{"formula": "rhombohedral InAc₃Rb₄O₈", "sg": "R3̄m, #166", "xc": "r2SCAN", "ΔE(VB1–VB2) [eV]": 0.00}